{"compound": "tetragonal La₆SnBi", "space_group": "P4/mmm", "method": "r²SCAN", "B_0 [GPa]": 45}
{"compound": "ScInF6", "space_group": "R-3", "method": "r²SCAN", "B_0 [GPa]": 13}
{"compound": "rhombohedral LuMo(PO₄)₃", "space_group": "R3c", "method": "r²SCAN", "B_0 [GPa]": 87}
{"compound": "hexagonal Ca₃Cu₃As₂Sb", "space_group": "P6̄2m", "method": "GGA-PBEsol", "B_0 [GPa]": 72}
{"compound": "orthorhombic SrIrO₄", "space_group": "Cmc2₁", "method": "r²SCAN", "B_0 [GPa]": 112}
{"compound": "trigonal Sn₃SeS₂", "space_group": "P3̄m1", "method": "r2SCAN+rVV10", "B_0 [GPa]": 59}
{"compound": "Ca4PdPt2", "space_group": "R-3m", "method": "r²SCAN", "B_0 [GPa]": 57}
{"compound": "Ni2PdSi", "space_group": "Cmcm", "method": "r²SCAN", "B_0 [GPa]": 201}
{"compound": "tetragonal BaCu₁₀O₆", "space_group": "P4₂2₁2", "method": "r2SCAN+U", "B_0 [GPa]": 84}
{"compound": "triclinic BiTiO₄", "space_group": "P1̄", "method": "r²SCAN", "B_0 [GPa]": 141}
{"compound": "tetragonal Pd₉Ni₂Te", "space_group": "P4/mmm", "method": "MACE-MPA-0 (machine-learned potential)", "B_0 [GPa]": 145}
{"compound": "Ti5Al3", "space_group": "Cmmm", "method": "r²SCAN", "B_0 [GPa]": 108}
{"compound": "tetragonal CaCoMnGe₂", "space_group": "I4̄m2", "method": "GGA-PBEsol", "B_0 [GPa]": 100}
{"compound": "TiCu4", "space_group": "Pnma", "method": "r²SCAN", "B_0 [GPa]": 160}
{"compound": "triclinic Co₅Sn₁₁Ru₃Te₁₃", "space_group": "P1̄", "method": "r²SCAN", "B_0 [GPa]": 81}
{"compound": "rhombohedral Ni₅Ge₃", "space_group": "R3̄m", "method": "r²SCAN", "B_0 [GPa]": 159}
{"compound": "tetragonal Ti₂Mn₂Co₂GeSi", "space_group": "P4̄m2", "method": "r²SCAN", "B_0 [GPa]": 230}
{"compound": "trigonal BiSb₂Te₃", "space_group": "P3̄m1", "method": "r2SCAN+rVV10", "B_0 [GPa]": 33}
{"compound": "tetragonal Tb₂Ti₂O₅S₂", "space_group": "I4/mmm", "method": "r²SCAN", "B_0 [GPa]": 145}
{"compound": "orthorhombic Hf₂ZrP", "space_group": "Cmcm", "method": "r²SCAN", "B_0 [GPa]": 138}
{"compound": "trigonal MgZn₂As₂", "space_group": "P3̄m1", "method": "r²SCAN", "B_0 [GPa]": 70}
{"compound": "Zr5Si4", "space_group": "P41212", "method": "GGA-PBEsol", "B_0 [GPa]": 144}
{"compound": "orthorhombic La₃Pd₅Si", "space_group": "Imma", "method": "r²SCAN", "B_0 [GPa]": 91}
{"compound": "orthorhombic Ba₅Fe₄S₁₁", "space_group": "Pmn2₁", "method": "r2SCAN+rVV10", "B_0 [GPa]": 42}